crystal; space group; functional; result
K₄Ti₂(PO₄)F₉; P2₁/c; r2SCAN shifted to the HSE06 gap; "long-wavelength refractive index 1.55; clamped-ion dielectric permittivity ε(∞) 2.41; index of refraction at 589 nm 1.57; Δn (long-wavelength limit) 0.030; birefringence value (Δn) at λ = 589 nm 0.036; Vd 41"
TlCoMnCl₆; P1; r2SCAN+U+rVV10; "n(Tl 6s) per atom summed over filled states 1.9; occupied Tl 6s band centre relative to the VBM -3.03 eV; n(Tl 6p) per atom summed over filled states 0.7; n(Co 3d) per atom summed over filled states 7.2; occupied Co 3d band centre relative to the VBM -3.31 eV; n(Mn 3d) per atom summed over filled states 5.1"
Sr₂Sn(Se₄)(OH)₆·6H₂O; P-1; r2SCAN+rVV10; "minimum O–H interatomic distance 0.97 Å; minimum Sn–O interatomic distance 2.05 Å; minimum Se–Se interatomic distance 2.34 Å; minimum Sr–O interatomic distance 2.56 Å"
Ba₂NiP; R3m; r2SCAN+rVV10; "layer thickness d (between outermost atomic centres) 4.12 Å; layer strain upon isolation from the bulk 0.5 %; interlayer distance in the bulk crystal 8.66 Å; shortest interlayer contact distance d_min 5.04 Å"